First-principles data

compound, space group, case, functional, remark, result
orthorhombic Ti2Sb2TeSe, "Imm2, #44", at 0.5 GPa, PBEsol+DMFT, -, electronic heat capacity coefficient γ 2.424 mJ/(mol K²)
Co5GaB2, Immm, -, PBEsol+DMFT, -, electronic heat capacity coefficient γ 47.896 mJ/(mol K²)
orthorhombic NiCo, "Pnma, #62", -, r2SCAN, -, energy above hull 7 meV/atom; cohesive energy 4.71 eV/atom; states at Fermi level 0.66 per eV per atom; unenhanced Sommerfeld coefficient 3.12 mJ/(mol K²); density 9.21 g/cm³
orthorhombic Li4CaB2O6, "Pnnm, #58", -, r2SCAN, -, vibrational entropy (50 K) 6 J/(mol K); vibrational entropy (100 K) 34 J/(mol K); vibrational entropy (200 K) 110 J/(mol K); vibrational entropy (298 K) 185 J/(mol K); vibrational entropy (600 K) 358 J/(mol K); vibrational entropy (1000 K) 508 J/(mol K)
La2Pt3Ga4Sn, P-4m2, -, r2SCAN, -, energy above hull 38 meV/atom; cohesive energy 4.91 eV/atom; states at Fermi level 0.50 per eV per atom; unenhanced Sommerfeld coefficient 11.7 mJ/(mol K²); density 10.28 g/cm³; formation energy with spin-orbit coupling -0.946 eV/atom
monoclinic La3NTeSe, "P21/m, #11", -, r2SCAN+rVV10, -, energy above hull 76 meV/atom; cohesive energy 5.63 eV/atom; states at Fermi level 0.33 per eV per atom; unenhanced Sommerfeld coefficient 4.68 mJ/(mol K²); density 5.81 g/cm³; formation energy with spin-orbit coupling -1.851 eV/atom
amorphous As39Ge8Te53, -, -, r2SCAN+rVV10, a learned potential made the glass, vibrational entropy at 300 K 5.48 k_B per atom; zero-point energy 21.9 meV/atom
CrB-type vanadium monoboride (VB), "Cmcm, #63", -, PBEsol+DMFT, -, electronic heat capacity coefficient γ 1.810 mJ/(mol K²)
tetragonal PdRh2Si, "P4/mmm, #123", -, r2SCAN, -, energy above hull 79 meV/atom; cohesive energy 5.41 eV/atom; states at Fermi level 0.72 per eV per atom; unenhanced Sommerfeld coefficient 6.80 mJ/(mol K²); density 10.42 g/cm³
BaBiOsO6, P312, -, r2SCAN, -, energy above hull 50 meV/atom; cohesive energy 4.91 eV/atom; states at Fermi level 0.47 per eV per atom; unenhanced Sommerfeld coefficient 9.99 mJ/(mol K²); density 6.94 g/cm³; formation energy with spin-orbit coupling -1.582 eV/atom
trigonal BiMg2SrSb, "P3m1, #156", -, r2SCAN+rVV10, -, vibrational entropy (50 K) 29.5 J/(mol K); vibrational entropy (100 K) 77.5 J/(mol K); vibrational entropy (200 K) 148.5 J/(mol K); vibrational entropy (298 K) 195.0 J/(mol K); vibrational entropy (600 K) 280.0 J/(mol K); vibrational entropy (1000 K) 343.0 J/(mol K)
orthorhombic Co5HoP3, "Pnma, #62", -, r2SCAN, -, energy above hull 0.0 meV/atom; states at Fermi level 0.22 per eV per atom; unenhanced Sommerfeld coefficient 4.68 mJ/(mol K²); density 8.54 g/cm³; net moment without 4f moments 0.00 μB per formula unit
Ti4Rh3Cu4, Immm, -, r2SCAN, -, energy above hull 25 meV/atom; cohesive energy 5.06 eV/atom; states at Fermi level 0.59 per eV per atom; unenhanced Sommerfeld coefficient 15.2 mJ/(mol K²); density 8.27 g/cm³
hexagonal ordered Ta0.5Nb0.5B2, "P6/mmm, #191", "(1,1) superlattice", PBEsol+DMFT, -, electronic heat capacity coefficient γ 2.403 mJ/(mol K²)
Ag3Sn with Pd on 4 of 18 Ag sites and Bi on 2 of 6 Sn sites, -, -, r2SCAN, it fails the test of stability, volume change on forming from the elements -7.44 %; heat of formation -0.1035 eV/atom; energy above competing phases 0.088 eV/atom
tetragonal ZrHfScBa3O8F, "P4mm, #99", -, "r2SCAN, harmonic", -, ratio of the lowest phonon gap's upper edge to its lower (1 if there is no gap) by r2SCAN 1; zero-point energy by r2SCAN 51.9 meV per atom; vibrational entropy at 298 K by r2SCAN 380 J/(mol K)
monoclinic Ga3Pd2Sr4, "C2/m, #12", -, r2SCAN, -, energy above hull 84 meV/atom; cohesive energy 3.19 eV/atom; states at Fermi level 0.47 per eV per atom; unenhanced Sommerfeld coefficient 9.99 mJ/(mol K²); density 5.18 g/cm³
cubic ordered Zr0.5Ti0.5Ir3, "Fm-3m, #225", "(1,1) superlattice", PBEsol+DMFT, -, electronic heat capacity coefficient γ 6.808 mJ/(mol K²)
Hf2Pt9Cu, P4/mmm, -, r2SCAN, -, energy above hull 3 meV/atom; cohesive energy 6.46 eV/atom; states at Fermi level 0.73 per eV per atom; unenhanced Sommerfeld coefficient 20.8 mJ/(mol K²); density 19.38 g/cm³; formation energy with spin-orbit coupling -0.791 eV/atom
"amorphous La–Nb–Hf–Bi–O (18 at.% La, 6.8 at.% Nb, 6.1 at.% Hf, 5 at.% Bi and 64 at.% O)", -, -, r2SCAN+rVV10, a learned potential made the glass, vibrational entropy at 300 K 2.92 k_B per atom; zero-point energy 57.4 meV/atom
orthorhombic Ga5CdFe, "Ama2, #40", -, PBEsol+DMFT, -, electronic heat capacity coefficient γ 7.917 mJ/(mol K²)
Hf3CoTe, P21/m, -, r2SCAN, -, energy above hull 110 meV/atom; cohesive energy 5.62 eV/atom; states at Fermi level 0.77 per eV per atom; unenhanced Sommerfeld coefficient 9.05 mJ/(mol K²); density 11.87 g/cm³; formation energy with spin-orbit coupling -0.403 eV/atom
amorphous Ti85Bi8Si7 oxide, -, -, r2SCAN+rVV10, a learned potential made the glass, vibrational entropy at 300 K 2.12 k_B per atom; zero-point energy 75.1 meV/atom
cubic Ti2CuRu, "Fm-3m, #225", -, PET-OMAD-S (machine-learned potential), -, lowest optical phonon at the zone centre (negative if imaginary) 109.6 cm⁻¹; mean linear thermal expansion coefficient at 300 K 12.21 10⁻⁶/K; mean Grüneisen parameter at 300 K 2.179; heat capacity at constant pressure at 300 K 96.20 J/(mol K); entropy at 298.15 K 137.40 J/(mol K)